## Ba2PtRhO6 (space group C2/m)
HSE06 hybrid DFT results
maximum absolute site-projected moment within Rh spheres: 0.87 Bohr magnetons
maximum absolute site-projected moment within O spheres: 0.13 Bohr magnetons

## Cs4Na2BiSb (space group P-6m2)
HSE06 hybrid DFT results
calculated direct band gap: 0.80 eV
calculated band gap including spin-orbit coupling: 0.36 eV
calculated smallest direct gap including spin–orbit coupling (SOC): 0.36 eV

## H2InPO5 (space group P-1), (100)-oriented surface, 10.4 Å thick layer
r2SCAN meta-GGA results
surface energy per unit area: 1.1 J/m²

## AgCu2PS4 (space group Pmn21), v_Ag defect
HSE06 hybrid DFT results
E(0/-) - E_VBM: 0.11 eV
E_CBM - E(0/-): 2.31 eV

## GaCrF5 (space group C2/c)
r²SCAN+SOC results
Cr orbital moment for magnetization along the b axis: -0.036 Bohr magnetons

## Mg5Rh6Ga (space group Immm)
r2SCAN meta-GGA results
Rh 4d partial density of states at the Fermi level per eV per Rh atom: 0.51
Ga 4s partial density of states at the Fermi level per eV per Ga atom: 0.061
Ga 4p partial density of states at the Fermi level per eV per Ga atom: 0.37

## IrInSb (space group F-43m)
r2SCAN meta-GGA results
Ir 5d electron count per atom (filled states): 8.3
occupied Ir 5d band centre relative to E_F: -2.58 eV
In 5s electron count per atom (filled states): 1.2
occupied In 5s band centre relative to E_F: -5.97 eV
In 5p electron count per atom (filled states): 1.9
Sb 5s electron count per atom (filled states): 1.5

## SrAu4Zn2Al (space group R-3m)
r2SCAN meta-GGA results
calculated band gap including spin-orbit coupling: 0.00 eV

## Tl2Fe(SO4)2·6H2O (space group P21/c)
r²SCAN+U results
compression modulus: 27 GPa

## Bi2FeCrO6 (space group R3)
r²SCAN+U and HSE06 results
elastic stiffness C15: 5.1 GPa

## beta-Si3N4, (Ge_Si + Al_Si) complex
PBE0 results
remark: Al_Si–Ge_Si(-3) has rearranged away from the named sites; some electrons of Al_Si–Ge_Si(-3) may be the host's own
E(-/3-) - E_VBM: 5.44 eV

## Ga3Al2N2P3 (space group I-4m2)
r2SCAN meta-GGA results
electron effective mass: 0.16 m₀